Simulation summary

DFT-r2SCAN run on Cs3AmF7 in Cm finished: mean Bader charge on cesium atoms = 0.93 e, mean Bader charge on americium atoms = 2.66 e, mean Bader charge on fluorine atoms = -0.78 e
DFT-r2SCAN run on rhodium iridium copper germanide RhIrCuGe in F-43m, No. 216 finished: E_f = -0.2 eV/atom
r2SCAN+rVV10 run on cubic TiNiSn (110) covered by cubic La2Hf2O7 (110) finished: work of separation = 1.25 J/m², shortest interatomic distance across the interface = 1.84 Å, interface dipole Δ = -1.39 eV
DFT-r2SCAN run on tetragonal strontium titanate, migration of the chlorine interstitial, q=+1 (remark: this method missed its lab check) finished: ΔEm for three-dimensional migration = 1.47 eV
HSE06 with spin–orbit coupling run on Ge0.96875Sn0.03125/AlAs0.8125Sb0.1875 heterojunction, pseudomorphic on GaAs(110) finished: valence-band offset (Ge0.96875Sn0.03125 minus AlAs0.8125Sb0.1875) = 0.900 eV, calculated band gap of Ge0.96875Sn0.03125 = 0.579 eV, calculated band gap of AlAs0.8125Sb0.1875 = 1.402 eV
DFT-r2SCAN run on V3Cr2Co in P4/mmm finished: mass density = 7.08 g/cm³
DFT-HSE06 run on Bi2Te2Se0.6S0.4 in R-3m, random alloy finished: calculated band gap bowing parameter = 0.09 eV
DFT-r2SCAN run on sodium magnesium neptunium sulfide Na3Mg2NpS6 in C2/m, No. 12 finished: E_f = -1.6 eV/atom
rev-vdW-DF2 run on VSnSSe3 in Pm, No. 6, 2D sheet, 2-layer slab (remark: doubtful) finished: workfunction = 5.7 eV
r2SCAN with HSE06 band edges run on α-Y2TiO5, magnesium at the yttrium position, Wyckoff position 4c at (0.12, 0.25, 0.22), growth conditions giving the defect its lowest formation energy finished: energy of formation for net charge 0 with the electron chemical potential at the VBM = 2.33 eV, energy of formation for net charge -1 with the electron chemical potential at the VBM = 3.58 eV
DFT-r2SCAN run on yttrium gallium sulfide Y3GaS6 in Cmc21, No. 36 (remark: signs depend on the cell's orientation) finished: piezoelectric tensor component e15 = 0.06 C/m2, piezoelectric tensor component e24 = -0.03 C/m2, piezoelectric tensor component e31 = -0.09 C/m2, piezoelectric tensor component e32 = -0.20 C/m2, piezoelectric tensor component e33 = 0.11 C/m2
DFT-r2SCAN run on niobium dioxide in C2/m, No. 12 finished: second-order elastic constant C44 = 39.1 GPa, second-order elastic constant C55 = 47.6 GPa, second-order elastic constant C66 = 51.5 GPa, second-order elastic constant C15 = -3.8 GPa, second-order elastic constant C25 = 2.4 GPa, second-order elastic constant C35 = -4.2 GPa